First-principles data

CaLaMnRuO₆ (space group Pc, monoclinic) by r2SCAN+U -> conventional cell volume 244.2 Å³, number of formula units Z 2
LaRh₂SnAs (space group P4/nmm, tetragonal) by DFT (r2SCAN) -> conventional cell volume 204.3 Å³, number of atoms in the cell 10, volume per atom 20.43 Å³
Ti₃RhC₂ (space group P6₃/mmc, hexagonal) by DFT (r2SCAN) -> conventional cell volume 142.2 Å³, number of atoms in the cell 12
Sn₂SiGe (space group Imm2, orthorhombic) by SevenNet-0 (machine-learned potential) -> conventional cell volume 460.8 Å³, number of formula units Z 4
Ni₄CuAl₂ (space group P2₁/m, monoclinic) by DFT (r2SCAN) -> conventional cell volume 158.2 Å³, number of atoms in the cell 14
Zr₂SO (space group P6̄m2, hexagonal) by DFT-PBE -> conventional cell volume (4 atoms) 60.76 Å³
LiAgPuCl₆ (space group P3̄1c, trigonal) by r2SCAN+U -> conventional cell volume (18 atoms) 449.5 Å³
L12 Pt3Mn (space group Pm-3m) by DFT-PBEsol -> conventional cell volume 58.04 Å³, number of formula units Z 1